Calculated properties

We ran PBE on Ti2CN (R3m) (on the lattice of Hf2CN) and found that its calculated band gap is 0.00 eV.